MgSc2GeO6 (P-3m1), +1.6% isotropic strain within the (0001) plane by LDA+SOC (remark: without LO-TO splitting) -> highest optical phonon frequency at Γ 796 1/cm
RbGdHgS3 (Cmcm) by r2SCAN+rVV10 -> valence-band separation Ev1 − Ev2 within the VBM spin channel 0.00 eV
scheelite-type SrCrO4, chlorine dopant on an oxygen site, growth conditions most conducive to defect formation by r2SCAN with HSE06 band edges (remark: further charges may be stable) -> midgap formation energy 1.63 eV
ZrOF2 (Pca21) by HSE06 -> calculated band-gap energy 5.95 eV
Ir3Si5 (P-4n2) by PBEsol -> E_f -0.26 eV atom⁻¹
Li2BeF4 (R-3) by r2SCAN -> mean phonon frequency ⟨ω⟩ for Li atoms 438 1/cm, mean phonon frequency ⟨ω⟩ for Be atoms 715 1/cm, mean phonon frequency ⟨ω⟩ for F atoms 303 1/cm
BiAs3Se6 (P21/m), +0.75% isotropic strain within the (001) plane by B3LYP -> calculated band-gap energy 1.50 eV
rock-salt InN by HSE06 -> calculated direct band gap 1.938 eV; vs experimental value: InN (wurtzite, P63mc): band gap = 0.7 eV (298 K, approximate)
SrCa3Mn4O12 (Pm) by r2SCAN+U -> calculated band-gap energy 1.38 eV
CBrN (Pmmn), +1.6% biaxial strain in the (010) plane by HSE06+D3 -> calculated band-gap energy 6.49 eV
TiIn (Pmma), keeping the TiAl lattice by r2SCAN -> mean NN distance 2.759 Å, ⟨dNN⟩ (In site, 12-fold coordination) 2.836 Å
La2Rh4P3 (I-4m2) by r2SCAN -> bulk resistivity times mean free path along the axis where the product is largest 110 ×10⁻¹⁶ Ω m²
Li2HfI6 (P-31m) by LDA -> mh* (harmonic average over directions) 0.492 m_e, Hill-averaged shear modulus GH 12.17 GPa, Hill Young's modulus EH 30.29 GPa, elastic constant C11 45.08 GPa, elastic constant C12 12.64 GPa
PrNiON (Pmmm) by HSE06 -> net spin moment 0.49 μ_B/atom
RbVCl3 (P63/mmc) by r2SCAN+U+rVV10 -> net spin moment 0.00 μ_B/atom
CsBr(110)/CsAu(110) stack by r2SCAN+rVV10 -> work per unit area to separate the interface into two free surfaces 0.527 J/m2, minimum distance across the interface d_min 3.68 Å, dipole-induced potential shift at the interface 0.251 eV
YMg5Pt2 (Immm) by r2SCAN -> color coordinate L* 86, CIELAB a* 1, color parameter b* 3, colour coordinate C* (CIELAB) 4
PbCd(SeO3)2 (R-3) by HSE06 -> calculated band-gap energy 4.32 eV
CO2-III (Cmce), at p = 2 GPa by r2SCAN+D3(BJ) -> lowest optical phonon frequency at Γ (imaginary shown as negative) 80.86 1/cm
Ag5Br5F2 (C2/m) by r2SCAN -> average Bader charge of Ag 0.69 e, average Bader charge of Br -0.38 e, average Bader charge of F -0.76 e
wurtzite AlAs (P63mc), at 3 GPa by r2SCAN -> lowest optical phonon frequency at Γ (imaginary shown as negative) 72.68 1/cm, Tr(κL)/3 at 300 K 89.45 W m-1 K-1, basal-plane (⊥ c) lattice thermal conductivity at T = 300 K 90.00 W m-1 K-1, c-axis lattice thermal conductivity at 300 K 88.34 W m-1 K-1, average κL at 300 K (isotopically pure) 89.45 W m-1 K-1; vs experimental value: AlAs (F-43m) at ambient pressure: thermal conductivity = 84 W/(m K) (bulk, approximate value); AlAs (zincblende, F-43m) at ambient pressure: thermal conductivity = 91 W/(m K) (298 K)
ZrNb3Fe8 (R3m) by r2SCAN + spin-orbit coupling -> spin magnetization 1.16 T
L12 Pt3Zn (Pm-3m) by r2SCAN -> total DOS at the Fermi energy calculated with SOC 0.99 per eV per atom, cohesive energy Ec including the spin-orbit interaction 4.57 eV atom⁻¹
(010) C12H8Ca2O6 surface (P21/c), outermost layer H, subsurface HO2 by r2SCAN+rVV10 -> surface energy 0.36 J/m2
Mg2Al2Se4S (P-3m1) by r2SCAN+rVV10 -> phonon free energy at 50 K 38 meV per atom, phonon free energy at 100 K 35 meV per atom, phonon free energy at 200 K 18 meV per atom, phonon free energy at 298 K -8 meV per atom, phonon free energy at 600 K -131 meV per atom, phonon free energy at 1000 K -353 meV per atom
Ba2PrWO6 (C2/m) by r2SCAN+U -> nearest-neighbour W–O distance 1.92 Å, nearest-neighbour Pr–O distance 2.36 Å, nearest-neighbour Ba–O distance 2.75 Å
Cu3Si3B2 (P1) by r2SCAN -> E_f 0.05 eV atom⁻¹
Rh(111)/CaMg2Bi2(0001) stack by r2SCAN+rVV10 -> minimum distance across the interface d_min 2.61 Å, dipole-induced potential shift at the interface 2.08 eV
GaSe2 (P1), phosphorus dopant on a selenium site, Wyck. 1a, frac. coords. 0.5 0.89 0.24 by r2SCAN+rVV10 with HSE06 band edges -> charge-state transition level (0/−) referenced to the VBM 0.14 eV, charge-state transition level (0/−) under the CBM 1.46 eV
AgIn5S8 (P-42m) by r2SCAN+rVV10 and r2SCAN -> maximum thickness-shear electromechanical coupling coefficient k² 5.3 %, max. e31,f (clamped film) 0.34 C/m2, (e31,f²/ε)_max 1.5 GPa
ilmenite ZnSnO3, vacant zinc site by r2SCAN with HSE06 band edges -> charge-state transition level (4+/3+) referenced to the VBM 0.13 eV, charge-state transition level (4+/3+) under the CBM 3.22 eV, charge-state transition level (3+/2+) referenced to the VBM 0.77 eV, charge-state transition level (3+/2+) under the CBM 2.59 eV, charge-state transition level (−/2−) referenced to the VBM 1.42 eV, charge-state transition level (−/2−) under the CBM 1.94 eV
TiP2 (Pnma) by r2SCAN -> rms vibrational amplitude of titanium along a single axis at T = 298 K 0.058 Å, rms vibrational amplitude of phosphorus along a single axis at T = 298 K 0.066 Å